{"formula": "MnIr₅", "sg": "P2/m, no. 10", "xc": "DFT (r2SCAN)", "theoretical bandgap energy [eV]": 0.00}
{"formula": "BaPdGa", "sg": "P2₁/c, no. 14", "case": "fixed CaPdGa cell", "xc": "DFT-PBEsol", "theoretical bandgap energy [eV]": 0.00}
{"formula": "LuNbN₂", "sg": "P6₃/mmc, no. 194", "xc": "hybrid DFT (HSE06)", "theoretical bandgap energy [eV]": 0.67}
{"formula": "Ba₂GdO₄", "sg": "I4/mmm, no. 139", "xc": "hybrid DFT (HSE06)", "theoretical bandgap energy [eV]": 0.00}